Simulation summary

| Crystal | Symmetry | expt. | Method | ΔEf [eV atom⁻¹] |
|---|---|---|---|---|
| LaB6 (lanthanum boride) | Pm-3m, no. 221 | formation enthalpy -400.4 kJ/mol (298 K, solution calorimetry in Pt) | r2SCAN | -0.63 |